First-principles data

## CaMgS2 (No. 166)
AMSET without the carriers' screening of phonons (r2SCAN's bands fitted to HSE06's, with spin-orbit coupling) results
mobility of electrons at 900 K by AMSET: 8 cm²/(V s)
peak power factor with electrons at 900 K by AMSET: 10.5 μW/(cm K²)
Seebeck coefficient with 10¹⁹ electrons per cm³ at 900 K by AMSET: -439 μV/K
peak figure of merit with electrons at 900 K for an assumed lattice: 0.58
mobility of electrons at 900 K by AMSET along the second-best axis: 8 cm²/(V s)
rate at which polar phonons scatter electrons in the pure crystal at 900 K: 447.4 per ps

## Cd2Te3O8 (No. 15), temperature: 900, bands: hse06, carriers: electrons, doping: 19
AMSET without the carriers' screening of phonons (r2SCAN's bands fitted to HSE06's, with spin-orbit coupling) results
mobility of electrons at 900 K by AMSET: 1 cm²/(V s)
mobility of electrons at 900 K by AMSET along the second-best axis: 0.0 cm²/(V s)
share of polar phonons in the pure crystal's scattering of electrons at 900 K: 98 %
rate at which polar phonons scatter electrons in the pure crystal at 900 K: 1252.5 per ps
mobility with 10¹⁹ electrons per cm³ at 900 K by AMSET: 1 cm²/(V s)
conductivity with 10¹⁹ electrons per cm³ at 900 K by AMSET: 1 S/cm